| compound | symmetry | system | theory | remark | surface energy referenced to the bulk and molecular H2 [J m-2] |
|---|---|---|---|---|---|
| Ge5Sn (0 0 1) | P2_1/m, no. 11 | 10.1 Å slab, dangling bonds saturated with H | MS0 | doubtful: it includes the strain energy of another functional's geometry | 0.168 |